formula, symmetry, method, energy of formation [eV/atom], measured
RbMo3S3, P63/m, r²SCAN+rVV10, -0.95, -
ZnSb2O4, P42/mbc, r²SCAN, -1.48, -
VCl2 (vanadium(II) chloride), Pmmn, r²SCAN+rVV10, -1.71, VCl2 (P-3m1): formation enthalpy = -452 kJ/mol (298 K)
NbAlPbSrO6, Imm2, r²SCAN, -2.56, -
PdBaTeO5, Imma, r²SCAN+rVV10, -1.67, -
FeNb4Si, P4/mcc, GGA-PBE, -0.31, -
FeMn4Ge3, P-31m, GGA-PBE, -0.08, -
CuPd2Sb, Fm-3m, r²SCAN, -0.28, -
Pt3PdGd2Ge4, P-4m2, r²SCAN, -0.92, -
half-Heusler MgLiP, -, GGA-PBEsol, -0.77, -
SiIF7, P-1, r²SCAN+D4, -2.50, -
CdSeO3 (cadmium selenite), R-3, r²SCAN+rVV10, -1.09, CdSeO3 (phase not stated): formation enthalpy = -575.3 kJ/mol